{"compound": "Ta2VO6", "space_group": "C2/m", "system": "at 300 K", "method": "r²SCAN+U", "frequency below which heat is carried (50%) [cm-1]": 59, "frequency below which heat is carried (90%) [cm-1]": 325}
{"compound": "YbMgSi", "space_group": "Pnma", "system": "Cd substituting for Mg, 1 in 8", "method": "HSE03", "density of states within about 0.4 eV of the Fermi level [states/eV per atom]": 0.173}
{"compound": "indium phosphide (InP)", "system": "arsenic at an interstitial site (As_{i}), in the growth that favours it most", "method": "r²SCAN+rVV10 with HSE06 band edges", "remark": "further charges may be stable", "formation energy with Fermi level in mid gap [eV]": 3.02}
{"compound": "Rb3SmEr2S6", "space_group": "C2/m", "method": "r²SCAN+rVV10", "nearest neighbours (Er–S) [Å]": 2.74, "nearest neighbours (Sm–S) [Å]": 2.81, "nearest neighbours (Rb–S) [Å]": 3.26}
{"compound": "AgNbTe2", "space_group": "Cm", "method": "r²SCAN+rVV10", "volume [Å³ per atom]": 24.5}
{"compound": "spinel zirconium(IV) nitride", "system": "electron carriers", "method": "r²SCAN+SOC", "remark": "The undoped crystal's own electrons and holes change the coefficient by 10 μV/K or more up to 10¹⁸ per cm³ at 900 K, and the second set's often at heavier doping and lower temperature too. Those values hang on the gap, and on giving electrons and holes the same relaxation time. r2SCAN usually makes a gap too narrow. HSE06 gives these bands a gap of 1.59 eV", "Seebeck coefficient at 600 K (doping 1e+18 per cm³) [μV/K]": -518, "Seebeck coefficient at 600 K (doping 1e+19 per cm³) [μV/K]": -322, "Seebeck coefficient at 600 K (doping 1e+20 per cm³) [μV/K]": -144, "Seebeck coefficient at 600 K (doping 1e+21 per cm³) [μV/K]": -45}
{"compound": "iron digermanide (FeGe2)", "space_group": "Cmce", "method": "r²SCAN", "density [g/cm³]": 7.27, "energy above competing phases [meV/atom]": 199, "cohesive energy [eV/atom]": 3.98, "states at Fermi level [per eV per atom]": 0.45, "experiment": "FeGe2 (tetragonal, I4/mcm): density 7.7 g/cm³"}
{"compound": "U2Ni2Sn", "space_group": "P4/mbm", "method": "r²SCAN", "electrons per atom (filled shells, Sn 5s)": 1.2, "band centre from the Fermi level (filled shells, Sn 5s) [eV]": -7.80, "electrons per atom (filled shells, Sn 5p)": 2.5, "band centre from the Fermi level (filled shells, Sn 5p) [eV]": -2.86}